| Compound | Symmetry | Method | Share of the lattice thermal conductivity that is tunnelling between modes in r2SCAN with dispersion forces at 300 K [%] | Ratio of the best direction's lattice thermal conductivity to the worst's at 300 K by the Boltzmann equation in r2SCAN | Lattice thermal conductivity in its worst direction at 300 K by the Boltzmann equation in r2SCAN [W/(m K)] | Mean width of the phonons, as a share of their frequency, in r2SCAN with dispersion forces at 300 K [%] | Mean lattice thermal conductivity at 300 K by the Boltzmann equation in r2SCAN [W/(m K)] |
|---|---|---|---|---|---|---|---|
| Ca3SbBO3 | P6_3/mmc | Boltzmann equation in r²SCAN+rVV10 | 8.72 | 1.25 | 2.80 | 3.9 | 3.03 |